Calculated properties

We ran r²SCAN on hexagonal Zr2Nb2C3As [P6_3/mmc] and found that its surface energy of the lowest termination of the easiest face at the C-rich limit is 1.69 J/m² and its work function of the lowest termination of the easiest face at the C-rich limit is 3.76 eV.
We ran r²SCAN on ZrNbAlC [P63mc] and found that its resistivity times mean free path along worst axis is 20.7 ×10⁻¹⁶ Ω m².